We ran r2SCAN meta-GGA on trigonal Ba1 Mg1 O2 (P3$_1$21, No. 152) (evaluated at temperature T = 600 K) and found that its frequency below which heat is carried (50%) is 46 cm-1 and its frequency below which heat is carried (90%) is 309 cm-1.
When Ca2ScIrO6 (P21/c) is calculated with r2SCAN meta-GGA, the magnetisation is 0.20 T and the spin polarisation at Fermi level is -100 %.
We ran r2SCAN+rVV10 on trigonal Cl6 Pb1 Tl1 Y1 (P$\bar{3}$1c, No. 163) and found that its hole mass (in the ab plane) is 1.1 m_e and its hole mass (along c) is 2.2 m_e.
We ran revTPSS on trigonal Al3 In1 P2 Sb2 (P3m1, No. 156) (+0.5% strain applied along the [1$\bar{1}$00] axis) and found that its calculated smallest direct gap is 0.272 eV.
We ran HSE06 with spin–orbit coupling on electrons as charge carriers in cubic As1 Bi2 Mg6 N1 (Fm$\bar{3}$m, No. 225) and found that its Seebeck coefficient at 300 K (doping 1e+18 per cm³) is -111 μV/K, its Seebeck coefficient at 300 K (doping 1e+19 per cm³) is -57 μV/K and its Seebeck coefficient at 300 K (doping 1e+20 per cm³) is -84 μV/K.
We ran r2SCAN with spin–orbit coupling on electrons as charge carriers in cubic Ca2 H6 Ru1 (Fm$\bar{3}$m, No. 225) and found that its Seebeck coefficient at 300 K (doping 1e+18 per cm³) is -542 μV/K, its Seebeck coefficient at 300 K (doping 1e+19 per cm³) is -345 μV/K, its Seebeck coefficient at 300 K (doping 1e+20 per cm³) is -162 μV/K and its Seebeck coefficient at 300 K (doping 1e+21 per cm³) is -46 μV/K.
When trigonal Ca2 O3 Zn1 (P$\bar{3}$m1, No. 164) is calculated with SevenNet-l3i5 (machine-learned potential), the volume is 12.7 Å³ per atom.
We ran r2SCAN+rVV10 on P6422 TaSi2(0001) on R-3 MgPSe3(0001) (remark: this method failed a lab check: work of separation) and found that its work of separation is 0.84 J/m².
We ran r2SCAN meta-GGA on tetragonal Ga2 Ge1 Hf1 (I4/mmm, No. 139) and found that its field gradient's asymmetry (Ge) is 0.00, its quadrupole coupling size (Ge) is 97.4 MHz and its highest NQR line (Ge) is 16.2 MHz.
When monoclinic Er1 O7 P2 Rb1 (P2$_1$/c, No. 14) is calculated with r2SCAN meta-GGA, the bulk over shear modulus is 1.41, the longitudinal sound speed is 4.23 km/s, the transverse sound speed is 2.56 km/s, the mean sound speed is 2.83 km/s, the Debye temperature is 335 K and the minimum lattice thermal conductivity is 0.82 W/(m K).
When monoclinic Ga4 O8 Sn1 (C2/m, No. 12) is calculated with r2SCAN meta-GGA, the volume is 11.6 Å³ per atom.
We ran PBE0 on C$_{O}$ in monoclinic Ga$_2$O$_3$ and found that its transition level above valence band (+4/0) is 2.68 eV, its transition level above valence band (0/-1) is 4.07 eV and its transition level above valence band (-1/-2) is 4.36 eV.
We ran r2SCAN meta-GGA on monoclinic As2 Ba3 Br3 P1 Sr3 (Cm, No. 8) ((010) biaxial strain, ε = +3.6%) (remark: without LO-TO splitting) and found that its highest zone-center phonon frequency is 213 cm⁻¹.
We ran DFT (PBEsol) on the (0001) surface of Zr11C10O2 (P-3m1) and found that its work function is 5.27 eV.
We ran r2SCAN meta-GGA on hexagonal Al3 Ca3 Si2 Zn1 (P$\bar{6}$2m, No. 189) and found that its shear modulus is 45.3 GPa, its Young's modulus is 110 GPa, its Poisson ratio is 0.21, its density is 2.92 g/cm³, its hydrostatic bulk modulus is 64.0 GPa and its universal anisotropy index is 0.31.
When orthorhombic Pd1 Y1 (Pnma, No. 62) is calculated with r2SCAN meta-GGA, the states at the Fermi level is 0.66 per eV per atom.
When a dilute Ba solute in SrMg4Sn2 (P42/mnm) is calculated with r2SCAN meta-GGA (remark: it replaces Sr), the heat of solution at saturation is 0.07 eV and the change of volume is 8.7 Å³ per solute atom.
We ran r2SCAN meta-GGA on cubic In1 Li2 Pd1 (F$\bar{4}$3m, No. 216) and found that its ratio of the second-greatest to the greatest of the three principal plasma energies is 1, its share of sunlight that a flat surface absorbs is 18 %, its transmittance of daylight through a film 10 nm thick is 60 %, its plasmonic quality −ε1/ε2 at 350 nm is 0.36, its reflectance at 350 nm is 37 % and its contrast of the reflectance between polarisations at 350 nm is 0 points.
We ran r2SCAN meta-GGA on cubic Au1 Ba1 Mg3 (Pm$\bar{3}$m, No. 221) and found that its colour CIELAB (L*) is 78, its colour CIELAB (a*) is 0.00, its colour CIELAB (b*) is -1 and its colour CIELAB (C*) is 1.
When Si on P's site in ZnGaPS (R3m) is calculated with r2SCAN, against HSE06's band edges, the Si's acceptor level above the valence-band top is 0.58 eV and the defect's deepest level, from the nearer band edge is 0.58 eV.
We ran r2SCAN with HSE06 band edges on Li on Mg's site in BaMg3TiN4 (Cm) (site 2a at 0.18 0 0.56, in the growth that favours it most) and found that its formation energy with Fermi level at valence band top (charge 0) is 1.69 eV and its formation energy with Fermi level at valence band top (charge -1) is 2.42 eV.
When the W$_3$Co/silica interface is calculated with r2SCAN with HSE06 band edges (remark: a learned potential made the glass; doubtful), the hole barrier is 5.054 eV.
When N$_{i}$ in orthorhombic Be1 Hg2 Te3 (Cmc2$_1$, No. 36) is calculated with r2SCAN+rVV10, the volume that one added N atom takes up is 10.1 Å³ and the change of the cell's net moment with one N atom added is 0.00 μB.
We ran r2SCAN meta-GGA on trigonal Cd1 F9 Mg2 Tl3 (P$\bar{3}$m1, No. 164) and found that its energy above hull is 0.0 meV/atom, its cohesive energy is 4.05 eV/atom, its density is 7.18 g/cm³ and its formation energy with spin-orbit coupling is -2.768 eV/atom.
When tetragonal Ge2 O1 Sc2 Y2 (I4/mmm, No. 139) is calculated with r2SCAN meta-GGA, the site moments (Y) is 0.18 μB, the site moments (Sc) is 0.14 μB and the site moments (Ge) is -0.05 μB.
When monoclinic Ba3 Li8 N12 Si4 Sr3 (P2, No. 3) is calculated with DD-r2SCANH with spin-orbit coupling, the excess of the least direct gap over the band gap by DD-r2SCANH is 0.07 eV.
When tetragonal Cs1 Os1 P1 (P4/nmm, No. 129) is calculated with r2SCAN+rVV10, the volume is 32.3 Å³ per atom.
We ran r2SCAN with HSE06's shift on tantalum titanium silicon oxide glass (Ti/(Ta+Ti+Si) = 0.17, Si/(Ta+Ti+Si) = 0.05) (remark: a learned potential made the glass) and found that its calculated Tauc gap is 4.401 eV and its refractive index at 633 nm is 2.122.
When a cubic barium fluoride (111)/rock-salt magnesium oxide (100) junction, fit 2 is calculated with r2SCAN+rVV10, the work of separation is 0.416 J/m², the shortest distance across is 2.06 Å and the interface dipole is -0.683 eV.
When neutral V$_{As}$ (site 1 of 4) in tetragonal Al2 As7 Ga5 (I$\bar{4}$m2, No. 119) (28-atom simulation cell) is calculated with HSE06 hybrid DFT, the calculated widest gap near the Fermi level is 0.394 eV and the calculated gap between filled and empty levels is 0.000 eV.
We ran r2SCAN meta-GGA on rhombohedral Ca3 Gd4 O9 (R3, No. 146) and found that its net magnetic moment is 0.00 μB per atom.
When tetragonal Hf1 Mn3 Pd12 (P4/mmm, No. 123) is calculated with r2SCAN meta-GGA, the volume is 15.1 Å³ per atom.